First-principles data

* ML MoSSe (S side down)/Nb2CS2: r²SCAN+rVV10 unrelaxed work of separation 0.364 J/m², spacing 3.083 Å, work function of the contact 5.783 eV, change of vacuum level on adding the sheet -0.933 eV
* monolayer ZrS2 on Pt(110): r²SCAN+rVV10 (remark: the sheet didn't stay whole) unrelaxed work of separation 1.922 J/m², spacing 1.98 Å, work function of the contact 5.401 eV
* monolayer Bi2Te3 on ZrN(100): r²SCAN+rVV10 unrelaxed work of separation 1.17 J/m², spacing 2.98 Å, work function of the contact 2.17 eV, change of vacuum level on adding the sheet 1.86 eV
* monolayer PtSe2 on Hf(10-10): r²SCAN+rVV10 (remark: the sheet didn't stay whole) unrelaxed work of separation 4.237 J/m², spacing 1.846 Å, work function of the contact 3.977 eV, change of vacuum level on adding the sheet 0.811 eV